Calculated properties

compound, space group, case, measured, functional, theoretical energy band gap [eV]
kotulskite (PdTe), P63/mmc, -1.5% biaxial strain in the (0001) plane, "unstrained PdTe (NiAs type, P63/mmc): band gap 0 eV (a metal, no gap)", LDA, 0.0